DFT results

## RbLuBeSe3 (Cmcm)
r2SCAN+rVV10 shifted to the HSE06 gap results
threshold energy for direct absorption of 1 per micrometer: 3.11 eV
theoretical absorption onset relative to the band gap: 0.15 eV
threshold energy for direct absorption of 10 per micrometer: 3.87 eV
direct absorption coefficient at 589 nm: 0.00 per μm
theoretical maximum power conversion efficiency of a 0.5 μm thick solar cell from direct absorption: 3.1 %

## CuGa4AlTe8 (1 0 1) surface (#111), terminated by 2 Te over 2 Ga, from the bulk band edges
DFT-HSE06 results
surface electron affinity (EA): 4.50 eV

## Nb5Ru (Cmmm)
DFT-PBEsol results
near-Fermi-level density of states (DOS, window half-width ≈ 0.2 eV): 0.734 states/eV per atom
Hill-averaged shear modulus GH: 71.86 GPa
VRH-averaged elastic modulus E: 193.4 GPa
VRH Poisson's ratio: 0.346
longitudinal sound speed in the polycrystalline material: 5.704 km/s
shear sound speed (polycrystalline): 2.770 km/s

## Mg2ZnTe3 (#9)
r2SCAN, Reuss's bound at 300 K results
r2SCAN Reuss-averaged bulk modulus at 300 K: 40.0 GPa

## AgCuVO4 (#82), 300 K
DFT-r2SCAN results
phonon thermal conductivity: 1.9 W/m·K
lattice thermal conductivity κl in the absence of isotopic disorder: 1.9 W/m·K
lattice thermal conductivity of a polycrystal with 100 nm grains: 1.6 W/m·K
lattice thermal diffusivity αL: 0.78 mm²/s
constant-volume heat capacity: 2.36 MJ/(m³ K)
mode-heat-capacity-weighted average anharmonic linewidth as a percentage of frequency: 4.3

## Hf2IrGa3 (#8)
DFT-r2SCAN results
avg. Bader charge (Hf): 1.58 e
avg. Bader charge (Ir): -1.93 e
avg. Bader charge (Ga): -0.41 e

## ordered ScMg0.5Zn1.5 (10-10) surface (#164), terminated by MgZn over ScZn
DFT-r2SCAN results
work function Φ: 3.98 eV

## gadolinium scandium oxide (#62)
revPBE+D3 results
spin contribution to the Gd magnetic moment: 6.78 μB